Calculated properties

| formula | symmetry | method | result | measured |
|---|---|---|---|---|
| B1 aluminum nitride | - | HSE06+D3 | formation enthalpy -1.54 eV atom⁻¹ | AlN (hexagonal, P63mc): formation enthalpy -318 kJ/mol (298 K) |
| Li2InSbI6 | #148 | r2SCAN+rVV10 | maximum iodine nuclear quadrupole resonance (NQR) frequency 176 MHz | - |
| Rb2NpIr3O12 | #166 | DFT (r2SCAN) | formation enthalpy -1.52 eV atom⁻¹ | - |
| CaAuIn2 | #63 | DFT (r2SCAN) | Vzz(Ca) 2.07 ×10²¹ V/m²; calcium electric field gradient (EFG) asymmetry parameter 0.73; magnitude of CQ(Ca) 2.04 MHz; maximum calcium nuclear quadrupole resonance (NQR) frequency 0.413 MHz; Vzz(In) 5.42 ×10²¹ V/m²; indium electric field gradient (EFG) asymmetry parameter 0.56 | - |
| Zr6MoBi2 | #189 | DFT (r2SCAN) | electronic density of states at the Fermi level N(EF) 0.59 per eV per atom | - |
| Ta2NiS4 | P-3m1 | r2SCAN+rVV10 | shortest Ni–S bond length 2.38 Å; shortest Ta–S bond length 2.46 Å | - |
| K2Mn3Se4 | Ibam | r2SCAN+rVV10 | energy above hull (E_hull) 0.0 meV per atom; cohesive energy Ec 3.74 eV atom⁻¹; crystallographic density Dx 4.00 g cm⁻³ | - |
| Na3LiAg4Cl8 | R-3m | DFT (r2SCAN) | mean atoms-in-molecules (AIM) basin volume for Na 8.9 Å^3; mean atoms-in-molecules (AIM) basin volume for Li 4.1 Å^3; mean atoms-in-molecules (AIM) basin volume for Ag 19.5 Å^3; mean atoms-in-molecules (AIM) basin volume for Cl 28.7 Å^3 | - |